Computed values

ErGeSe3 in R-3; HSE06+D3; unit-cell volume (hexagonal axes, Z = 6): 761.1 Å³
wurtzite-stannite Cu₂ZnSnS₄; MACE-MPA-0 (machine-learned potential); volume of the unit cell (16 atoms): 326.6 Å³